Calculated properties

Calculations on the Ba-La-Co compound BaLa₂Co (space group P3̄m1, no. 164) with PET-OMat-S (machine-learned potential) yield a unit cell volume (4 atoms) of 149.9 Å³ and a volume per atom of 37.47 Å³.

With r2SCAN+SOC, we obtain for rubidium tin cadmium telluride (Rb₂SnCd₂Te₄) (space group C2/m, no. 12) a unit cell volume (18 atoms) of 664.1 Å³.